Simulation summary

CdAl4Sb4Se (R3m, No. 160) | vdW-DF3-opt2 | calculated minimum vertical band gap: 0.719 eV